Calculated properties

We ran r²SCAN on Hf6O in P-31m and found that its electrons per atom (filled shells, Hf 5d) is 2.9, its band centre from the Fermi level (filled shells, Hf 5d) is -1.72 eV, its electrons per atom (filled shells, O 2p) is 4.8 and its band centre from the Fermi level (filled shells, O 2p) is -7.40 eV.
We ran r²SCAN on O7Rb2Tl4 in P-31m and found that its electrons per atom (filled shells, Rb 4p) is 5.9, its band centre from the valence band top (filled shells, Rb 4p) is -9.81 eV, its electrons per atom (filled shells, Tl 6s) is 0.8, its band centre from the valence band top (filled shells, Tl 6s) is -4.94 eV, its electrons per atom (filled shells, Tl 6p) is 0.8 and its band centre from the valence band top (filled shells, Tl 6p) is -2.54 eV.
When Am2O7SrTi2 in I4/mmm is calculated with r2SCAN+U, the electrons per atom (filled shells, Am 6d) is 1.0, the band centre from the Fermi level (filled shells, Am 6d) is -5.30 eV, the electrons per atom (filled shells, Am 5f) is 6.7, the band centre from the Fermi level (filled shells, Am 5f) is -0.39 eV, the electrons per atom (filled shells, Ti 3d) is 2.0 and the band centre from the Fermi level (filled shells, Ti 3d) is -5.82 eV.
We ran r2SCAN+rVV10 on C17H17BrO5 in P21 and found that its electrons per atom (filled shells, C 2p) is 2.7, its band centre from the valence band top (filled shells, C 2p) is -4.82 eV, its electrons per atom (filled shells, H 1s) is 0.7, its band centre from the valence band top (filled shells, H 1s) is -5.14 eV, its electrons per atom (filled shells, O 2p) is 4.5 and its band centre from the valence band top (filled shells, O 2p) is -3.79 eV.